Computed values

Compound	Space group	Functional	Remark	Result
Tl2CdCoF6	P4/mmm	r²SCAN+U	-	maximum local magnetic moment 2.63 Bohr magnetons; magnetic polarization J 0.00 T; magnetic energy difference ΔE = E<sub>other</sub> − E<sub>FM</sub> (lowest-energy other order) -13 meV per magnetic atom
Rb<sub>2</sub>LiNiH<sub>6</sub>	P-3m1	r2SCAN meta-GGA	-	maximum local magnetic moment 0.50 Bohr magnetons; magnetic polarization J 0.08 T; magnitude of the spin polarization at the Fermi level 100 %; magnetic energy difference ΔE = E<sub>other</sub> − E<sub>FM</sub> (lowest-energy other order) 15 meV per magnetic atom
MgVF<sub>4</sub>	I4<sub>1</sub>md	r²SCAN+U	-	maximum local magnetic moment 2.26 Bohr magnetons; magnetic polarization J 0.00 T; magnetic energy difference ΔE = E<sub>other</sub> − E<sub>FM</sub> (lowest-energy other order) -1 meV per magnetic atom
Cr<sub>5</sub>O<sub>12</sub>	P622	r²SCAN+U	-	maximum local magnetic moment 2.38 Bohr magnetons; magnetic polarization J 0.28 T; magnetic energy difference ΔE = E<sub>other</sub> − E<sub>FM</sub> (lowest-energy other order) 2 meV per magnetic atom
full-Heusler Ru<sub>2</sub>VSi	-	r2SCAN meta-GGA	the magnetic order is undecided	maximum local magnetic moment 0.94 Bohr magnetons; magnetic polarization J 0.00 T; magnitude of the spin polarization at the Fermi level 0.0 %; magnetic energy difference ΔE = E<sub>other</sub> − E<sub>FM</sub> (lowest-energy other order) -3 meV per magnetic atom
La<sub>4</sub>Cu<sub>3</sub>ReO<sub>12</sub>	R3m	r2SCAN meta-GGA	the magnetic order is undecided	maximum local magnetic moment 0.42 Bohr magnetons; magnetic polarization J 0.08 T; magnetic energy difference ΔE = E<sub>other</sub> − E<sub>FM</sub> (lowest-energy other order) 0.0 meV per magnetic atom
FeH<sub>2</sub>B<sub>2</sub>O<sub>5</sub>	Cm	r²SCAN+U	-	maximum local magnetic moment 3.45 Bohr magnetons; magnetic polarization J 0.00 T; magnetic energy difference ΔE = E<sub>other</sub> − E<sub>FM</sub> (lowest-energy other order) -1 meV per magnetic atom
ReOF<sub>2</sub>	Cc	r2SCAN meta-GGA	-	maximum local magnetic moment 0.90 Bohr magnetons; magnetic polarization J 0.00 T; magnetic energy difference ΔE = E<sub>other</sub> − E<sub>FM</sub> (lowest-energy other order) -194 meV per magnetic atom